Calculations on CaSiN2 in Cmce, orthorhombic with AFQMC on cohesion (with the RPA's size correction) yield an AFQMC atomization energy per atom of 5.415 eV/atom and a relative correlation contribution to the cohesive energy of 39 %.